crystal & theory & remark & Allen-Feldman thermal conductivity at 300 K [W/(m K)] & thermal diffusivity at 300 K [mm²/s] \\
\hline
amorphous Zr65Ti35 oxide & r2SCAN+rVV10 & a learned potential made the glass; this method failed its lab check; its conductivities tend to be low & 1.07 & 0.417 \\
amorphous Sb39Ge22Te39 & r2SCAN+rVV10 & a learned potential made the glass; this method failed its lab check; its conductivities tend to be low & 0.157 & 0.126 \\